Q: What does SevenNet-l3i5+D3(BJ) (machine-learned potential) give for HfZrCl₈ (P2, No. 3)?
A: The unit cell volume is 275.0 Å³ and the number of formula units Z is 1.

Task: estimate the PBEsol result for Ti₂Al₂WRu₃ (P4mm, No. 99).
Answer: volume of the conventional unit cell (Z = 1) 113.0 Å³ and volume per atom 14.12 Å³

Q: What does MS0 give for HfSnSe2Te2 (C2/m)?
A: The volume of the conventional unit cell (12 atoms) is 344.1 Å³.

Task: estimate the vdW-DF3-opt2 result for BiSeBr (P6₃mc, No. 186).
Answer: cell volume (6 atoms) 188.7 Å³

Q: What does PET-OMat-S (machine-learned potential) give for Ca₄PbTe₅ (I4/mmm, No. 139)?
A: The volume of the unit cell is 667.8 Å³, the number of atoms in the cell is 20 and the volume per atom is 33.39 Å³.

Task: estimate the r²SCAN result for Sr₂PdO₃ (Immm, No. 71).
Answer: unit cell volume (12 atoms) 180.8 Å³ and volume per atom 15.07 Å³

Task: estimate the HSE06 result for Au₃TaSe₂S₂ (Cmm2, No. 35).
Answer: conventional cell volume (16 atoms) 439.0 Å³ and volume per atom 27.44 Å³

Q: What does PBE give for Sr2Ca2Bi2O (Imm2)?
A: The cell volume V is 419.1 Å³, the number of formula units Z is 2 and the volume per atom is 29.93 Å³.

Task: estimate the r²SCAN-L result for GaAl₂As₃ (P6₃mc, No. 186).
Answer: cell volume V (12 atoms) 274.6 Å³

Q: What does r²SCAN+rVV10 give for Au₂SnMoS₆ (P1, No. 1)?
A: The unit cell volume (Z = 8) is 1821 Å³.

Q: What does PBEsol give for AlBAs₂ (Cm, No. 8)?
A: The volume of the conventional unit cell is 285.0 Å³ and the number of atoms in the cell is 16.

Task: estimate the PET-OMAD-S+D3(BJ) (machine-learned potential) result for t-ZrO₂.
Answer: unit cell volume 65.15 Å³ and number of atoms in the cell 6

Task: estimate the PBEsol result for Y₂NiCd (P2₁/m, No. 11).
Answer: unit cell volume (Z = 2) 178.7 Å³

Task: estimate the PET-OMat-S (machine-learned potential) result for Hf₆Al₂N (Fm3̄m, No. 225).
Answer: volume of the conventional unit cell (Z = 4) 671.0 Å³

Task: estimate the r²SCAN+rVV10 result for orthorhombic SrGe₂.
Answer: unit cell volume (Z = 8) 637.7 Å³

Task: estimate the r²SCAN result for MgZr₂Ti (P4/mmm, No. 123).
Answer: cell volume V (4 atoms) 86.55 Å³ and volume per atom 21.64 Å³

Task: estimate the r²SCAN+rVV10 result for C₂₈H₂₈N₂O₄ (P1̄, No. 2).
Answer: cell volume V (62 atoms) 541.3 Å³

Q: What does r²SCAN give for BaZr4S8 (R-3m)?
A: The volume of the conventional unit cell (hexagonal axes, Z = 3) is 1058 Å³ and the volume per atom is 27.14 Å³.

Task: estimate the MACE-MPA-0 (machine-learned potential) result for θ-Al2O3 (C2/m).
Answer: volume of the unit cell (20 atoms) 193.1 Å³

Task: estimate the r²SCAN+rVV10 result for BaGdSb (I4/mmm).
Answer: cell volume (Z = 4) 432.1 Å³ and volume per atom 36.01 Å³

Task: estimate the PET-OMat-S (machine-learned potential) result for Ru2Co3Al5 (P4/mmm).
Answer: unit cell volume (Z = 1) 124.5 Å³

Q: What does mBEEF give for Hf₄CB₃ (P4/mmm, No. 123)?
A: The unit cell volume is 106.7 Å³ and the number of atoms in the cell is 8.

Task: estimate the OFR2 result for FeRh₄Si₂ (R3̄m, No. 166).
Answer: volume of the conventional unit cell (hexagonal axes, 21 atoms) 283.5 Å³ and volume per atom 13.50 Å³

Q: What does r²SCAN+rVV10 give for C7H4N2O2 (P212121)?
A: The unit cell volume (60 atoms) is 631.8 Å³.